When Sn6Se5S (C2/m, #12) is calculated with r2SCAN+rVV10 (remark: has imaginary modes; may be too low, without LO-TO splitting), the highest phonon frequency ω_max is 186 cm^-1.
We ran r2SCAN+rVV10 on MgInGaSe4 (I-4, #82) and found that its highest phonon frequency ω_max is 312 cm^-1, its zone-center wavenumber ν_LO of the highest longitudinal mode is 312 cm^-1, its average phonon wavenumber is 161 cm^-1, its Debye temperature from the first moment of the phonon density of states is 310 K, its widest phononic band gap is 15 cm^-1 and its zero-point energy correction is 30.0 meV/atom.
We ran r2SCAN+rVV10 on SrCa5Se6 (C2/m) and found that its highest phonon frequency ω_max is 264 cm^-1, its zone-center wavenumber ν_LO of the highest longitudinal mode is 264 cm^-1, its average phonon wavenumber is 148 cm^-1, its Debye temperature from the first moment of the phonon density of states is 284 K, its widest phononic band gap is 0 cm^-1 and its zero-point energy correction is 27.6 meV/atom.
We ran r2SCAN meta-GGA on SrCaZn2F8 (I-4) and found that its highest phonon frequency ω_max is 512 cm^-1, its zone-center wavenumber ν_LO of the highest longitudinal mode is 512 cm^-1, its average phonon wavenumber is 243 cm^-1, its Debye temperature from the first moment of the phonon density of states is 467 K, its widest phononic band gap is 29 cm^-1 and its zero-point energy correction is 45.2 meV/atom.